Compound; Symmetry; Theory; max. atomic-sphere spin moment ms [μ_B]
ZnPt9Ni2; P4/mmm, no. 123; DFT-r2SCAN; 1.04